[r2SCAN+rVV10] TaVO5 (space group P212121): max. AOFM for longitudinal acoustic waves = 7.10 10⁻¹⁵ s³/kg, Brillouin figure (n⁷p²/ρv)_max = 285 10⁻⁹ m² s/kg, pressure coefficient of the mean refractive index = 9.73 10⁻³ per GPa, highest photoelastic stress coefficient = 13.26 per TPa
[r²SCAN] Tb2OSeF2 (space group P63/m): max. AOFM for longitudinal acoustic waves = 1.45 10⁻¹⁵ s³/kg, Brillouin figure (n⁷p²/ρv)_max = 61.0 10⁻⁹ m² s/kg, pressure coefficient of the mean refractive index = 3.63 10⁻³ per GPa, highest photoelastic stress coefficient = 1.54 per TPa
[r2SCAN+rVV10] scheelite-type NaReO4: max. AOFM for longitudinal acoustic waves = 15.54 10⁻¹⁵ s³/kg, Brillouin figure (n⁷p²/ρv)_max = 291 10⁻⁹ m² s/kg, pressure coefficient of the mean refractive index = 19.93 10⁻³ per GPa, highest photoelastic stress coefficient = 8.29 per TPa